GGA-PBEsol run on SrAg2Ge2 (I4/mmm) finished: lowest optical phonon at the zone centre (negative if imaginary) = 60.16 cm⁻¹, mean linear thermal expansion coefficient at 300 K = 17.52 10⁻⁶/K, mean Grüneisen parameter at 300 K = 1.956, heat capacity at constant pressure at 300 K = 125.60 J/(mol K), entropy at 298.15 K = 207.95 J/(mol K)
PET-OMAD-S (machine-learned potential) run on cubic Ag₂Na (No. 227) finished: lowest optical phonon at the zone centre (negative if imaginary) = 53.95 cm⁻¹, mean linear thermal expansion coefficient at 300 K = 18.84 10⁻⁶/K, mean Grüneisen parameter at 300 K = 1.565, heat capacity at constant pressure at 300 K = 74.67 J/(mol K), entropy at 298.15 K = 126.57 J/(mol K)
GGA-PBEsol run on SnSi3 (P-4m2) finished: lowest optical phonon at the zone centre (negative if imaginary) = 92.17 cm⁻¹, mean linear thermal expansion coefficient at 300 K = 3.158 10⁻⁶/K, mean Grüneisen parameter at 300 K = 0.471, heat capacity at constant pressure at 300 K = 85.40 J/(mol K), entropy at 298.15 K = 102.60 J/(mol K)
GGA-PBEsol run on NaYS2 (R-3m) finished: lowest optical phonon at the zone centre (negative if imaginary) = 127.7 cm⁻¹, mean linear thermal expansion coefficient at 300 K = 17.05 10⁻⁶/K, thermal expansion coefficient across the c axis at 300 K = 12.45 10⁻⁶/K, thermal expansion coefficient along the c axis at 300 K = 26.26 10⁻⁶/K, mean Grüneisen parameter at 300 K = 1.388, heat capacity at constant pressure at 300 K = 94.76 J/(mol K)